{"compound": "AlScLa", "space_group": "P4/nmm", "method": "DFT (r2SCAN)", "number of electrons outside the atoms per formula unit": 0.05}
{"compound": "C2H8CdN4O8Re2S2", "space_group": "P-1", "method": "hybrid DFT (HSE06)", "calculated energy band gap [eV]": 4.03}
{"compound": "In2ZnMg6", "space_group": "P4_2/mnm", "method": "DFT (r2SCAN)", "real permittivity ε′ at 633 nm": -34, "ε″(633 nm)": 17}
{"compound": "NbTa2N3", "space_group": "P6_3/mmc", "method": "r2SCAN+SOC", "V/N [Å³ per atom]": 10.8}